Calculated properties

Within r2SCAN with HSE06 band edges, Cu2CdSiSe2S2 (C2) is found to have a p-type pinning energy E_pin(p) − E_VBM of 0.12 eV and an n-type doping limit (E_CBM − EF) of 0.90 eV.

Within r²SCAN, LiPd2H4 (Cmcm) is found to have a formation energy from the elements of -0.22 eV/atom.

OsSbS (P21/c) was studied in r²SCAN, where its u_rms(Os) along a at 298 K equals 0.049 Å, its root mean square displacement (RMSD) of Os along the crystallographic b axis at 298 K equals 0.049 Å, its rms displacement of Os along c at 298 K equals 0.049 Å, its u_rms(Sb) along a at 298 K equals 0.057 Å, its root mean square displacement (RMSD) of Sb along the crystallographic b axis at 298 K equals 0.056 Å and its rms displacement of Sb along c at 298 K equals 0.058 Å.

Ti6GaC4 (Cmcm) was studied in r²SCAN, where its real part ε1 of the complex permittivity for 633 nm light equals 7.3 and its imaginary part of the dielectric constant at a wavelength of 633 nm equals 20.

Within r²SCAN, the (010) surface of WO3 (P21/c) (ending in W over O, from the bulk band edges) is found to have an E_vac − E_CBM of 6.46 eV.

Within r2SCAN+rVV10, glassy Sb57Te43 (remark: a learned potential made the glass; this method failed its lab check; its conductivities tend to be low) is found to have an Allen-Feldman thermal conductivity at 600 K of 0.170 W m-1 K-1.

Within r²SCAN, Fe4PdAl5 (P4/mmm) is found to have a mean Bader charge on iron atoms of -1.61 e, a mean Bader charge on palladium atoms of -1.67 e and a mean Bader charge on aluminum atoms of 1.63 e.

a (110)-oriented NaGaGeS4 surface (I-4) was studied in HSE06, as a correction to r2SCAN+rVV10 (remark: from the mean of two faces 0.6 eV apart; a learned potential puts a cut that couldn't be used 0.10 J/m² lower), where its HSE06 ionization potential of the most stable surface equals 7.33 eV and its E_vac − EC (HSE06) equals 3.39 eV.